{"formula": "TaNb₂Ge₂", "sg": "P4/mbm, #127", "xc": "PBEsol", "formation energy from the elements [eV per atom]": -0.5}
{"formula": "orthorhombic BaBr₂", "xc": "HSE06", "formation energy from the elements [eV per atom]": -2.5, "measured": "formation enthalpy = -758 kJ/mol (PbCl2 type)"}
{"formula": "cubic TiS₂", "sg": "Fd3̄m, #227", "xc": "r²SCAN-L", "formation energy from the elements [eV per atom]": -1.5, "measured": "TiS2 (hexagonal, P-3m1): formation enthalpy = -407.1 kJ/mol (298 K)"}
{"formula": "TiPdSi", "sg": "P2₁/m, #11", "xc": "r2SCAN", "formation energy from the elements [eV per atom]": -0.9}
{"formula": "delafossite-type CuNbN₂", "xc": "r2SCAN", "formation energy from the elements [eV per atom]": -0.6}
{"formula": "PuC10O2N2H10Cl4", "sg": "P-1", "xc": "r²SCAN+rVV10", "formation energy from the elements [eV per atom]": -0.5}
{"formula": "CaPdBN", "sg": "P4/nmm, #129", "xc": "r2SCAN", "formation energy from the elements [eV per atom]": -1.0}
{"formula": "NbPt3", "sg": "P4/mmm", "xc": "PET-OMAD-S (machine-learned potential)", "formation energy from the elements [eV per atom]": -0.4}
{"formula": "InNbO₄", "sg": "I4̄m2, #119", "xc": "HSE06", "formation energy from the elements [eV per atom]": -2.3}
{"formula": "MgY3N", "sg": "Pmmm", "xc": "r²SCAN+SOC", "formation energy from the elements [eV per atom]": -0.8}
{"formula": "Y₃MgC₃", "sg": "Pmma, #51", "xc": "r²SCAN+rVV10", "formation energy from the elements [eV per atom]": -0.4}
{"formula": "La₆Au₅In", "sg": "Immm, #71", "xc": "r2SCAN", "formation energy from the elements [eV per atom]": -0.8}
{"formula": "Hf₂MgSi₂", "sg": "Immm, #71", "xc": "PBEsol", "formation energy from the elements [eV per atom]": -0.6}
{"formula": "Ca7Bi3N2", "sg": "I4/mmm", "xc": "r²SCAN+rVV10", "formation energy from the elements [eV per atom]": -1.2}
{"formula": "Mn₂FeAuN", "sg": "P4/mmm, #123", "xc": "r2SCAN", "formation energy from the elements [eV per atom]": -0.4}
{"formula": "Al2PSb", "sg": "Pmc21", "xc": "r²SCAN+rVV10", "remark": "doubtful: it includes the strain energy of another functional's geometry", "formation energy from the elements [eV per atom]": -0.4}
{"formula": "Al₄Zr₃C₆", "sg": "R3̄m, #166", "xc": "BLYP", "remark": "doubtful: it includes the strain energy of another functional's geometry", "formation energy from the elements [eV per atom]": -0.7}
{"formula": "Y₃Ti₃Rh₉Si₂", "sg": "P6̄2m, #189", "xc": "r2SCAN", "formation energy from the elements [eV per atom]": -1.0}
{"formula": "K₂Pb(SeO₃)₂", "sg": "R3̄m, #166", "xc": "r2SCAN", "formation energy from the elements [eV per atom]": -1.4}
{"formula": "HfPt₂Au", "sg": "P4/mmm, #123", "xc": "r2SCAN", "formation energy from the elements [eV per atom]": -0.9}
{"formula": "Sr₂CoIrO₆", "sg": "P1̄, #2", "xc": "r²SCAN+U", "formation energy from the elements [eV per atom]": -2.0}
{"formula": "Cs₂LiIrBr₆", "sg": "P3̄m1, #164", "xc": "PBEsol", "formation energy from the elements [eV per atom]": -1.3}
{"formula": "BaMg₄Zn₄", "sg": "P4₂/nmc, #137", "xc": "r2SCAN", "formation energy from the elements [eV per atom]": -0.1}
{"formula": "Sc2NpO6", "sg": "P321", "xc": "r2SCAN", "formation energy from the elements [eV per atom]": -3.5}
{"formula": "KAlTe2", "sg": "I-42d", "xc": "r2SCAN", "formation energy from the elements [eV per atom]": -0.9}
{"formula": "CsNO3", "sg": "P31", "xc": "MACE-MPA-0 (a learned potential that was trained on PBE), at its own relaxed structure and not DFT's", "formation energy from the elements [eV per atom]": -0.9, "measured": "formation enthalpy = -506 kJ/mol, or -1.05 eV/atom (298 K)"}
{"formula": "C₁₀H₈Hg₂N₆S₄", "sg": "C2/c, #15", "xc": "r²SCAN+rVV10", "formation energy from the elements [eV per atom]": 0.1}
{"formula": "Zn₃SnSeTe₃", "sg": "P4/mmm, #123", "xc": "SCAN", "remark": "doubtful: it includes the strain energy of another functional's geometry", "formation energy from the elements [eV per atom]": -0.2}
{"formula": "TaNbWCu3", "sg": "Pm", "xc": "BLYP", "remark": "doubtful: it includes the strain energy of another functional's geometry", "formation energy from the elements [eV per atom]": 0.2}
{"formula": "In₄BP₄Bi", "sg": "Imm2, #44", "xc": "LDA", "formation energy from the elements [eV per atom]": 0.1}
{"formula": "LuGa4N5", "sg": "I4/m", "xc": "LDA", "remark": "doubtful: it includes the strain energy of another functional's geometry", "formation energy from the elements [eV per atom]": -0.7}
{"formula": "ZrFePd₆", "sg": "P4/mmm, #123", "xc": "r2SCAN", "formation energy from the elements [eV per atom]": -0.5}